DFT results

At the r2SCAN+rVV10 level, rutile FeF2 (P42/mnm) shows a local spin moment on Fe of 3.38 μB. As measured, FeF2 (P42/mnm) has an ordered moment of 4 μB (for Fe, 23 K).